Simulation summary

Sc₅CdZn₄ in P4/mmm was studied in r²SCAN, where its plasma energy equals 3.87 eV, its Fermi velocity v_F (rms) equals 3.78 ×10⁵ m/s, its ρ_0λ product equals 13.4 ×10⁻¹⁶ Ω m², its lowest plasma frequency ω_p equals 3.39 eV, its plasma frequency along the direction where it is highest equals 4.08 eV and its resistivity scaling figure of merit ρλ for the best axis equals 12.1 ×10⁻¹⁶ Ω m².

Ti4PdIn in P4/mmm was studied in r²SCAN, where its plasma energy equals 3.76 eV, its Fermi velocity v_F (rms) equals 3.96 ×10⁵ m/s, its ρ_0λ product equals 14.0 ×10⁻¹⁶ Ω m², its lowest plasma frequency ω_p equals 2.61 eV, its plasma frequency along the direction where it is highest equals 4.22 eV and its resistivity scaling figure of merit ρλ for the best axis equals 11.4 ×10⁻¹⁶ Ω m².

ScPt2B in P6222 was studied in r²SCAN, where its plasma energy equals 1.20 eV, its Fermi velocity v_F (rms) equals 2.13 ×10⁵ m/s, its ρ_0λ product equals 87.8 ×10⁻¹⁶ Ω m², its lowest plasma frequency ω_p equals 1.03 eV, its plasma frequency along the direction where it is highest equals 1.49 eV and its resistivity scaling figure of merit ρλ for the best axis equals 76.8 ×10⁻¹⁶ Ω m².

Within r²SCAN, YNi5Si3 in Pnma is found to have a plasma energy of 2.72 eV, a Fermi velocity v_F (rms) of 2.89 ×10⁵ m/s, a ρ_0λ product of 20.7 ×10⁻¹⁶ Ω m², a lowest plasma frequency ω_p of 1.90 eV, a plasma frequency along the direction where it is highest of 3.70 eV and a resistivity scaling figure of merit ρλ for the best axis of 11.7 ×10⁻¹⁶ Ω m².